## Na4ZnAs2 [R-3m]
PET-MAD-S 1.6 (machine-learned potential) results
unit cell volume (hexagonal axes, Z = 3): 554.2 Å³

## Fe4 Hf5 Ta1 [P4/mmm]
GGA-PBEsol results
cell volume V: 157.8 Å³
number of formula units Z: 1

## Hg1 Na2 Pd9 [P4/mmm]
r²SCAN results
volume of the unit cell: 190.0 Å³
number of atoms in the cell: 12
volume per atom: 15.83 Å³

## VIrBe [Pnma]
r²SCAN results
volume of the unit cell: 140.6 Å³
number of formula units Z: 4

## Ca1 Sb2 Zn2 [P-3m1]
PET-OMAD-S (machine-learned potential) results
volume of the unit cell: 123.4 Å³
number of formula units Z: 1

## Pt1 S2 Se2 V1 [P3m1]
rVV10 results
unit cell volume: 122.6 Å³
number of formula units Z: 1

## As4 Hf1 Ni4 Ti1 Zr1 [Pm]
r²SCAN results
unit-cell volume (11 atoms): 169.4 Å³
volume per atom: 15.40 Å³

## ZrIrSn [Pnma]
GGA-PBEsol results
unit-cell volume (12 atoms): 229.9 Å³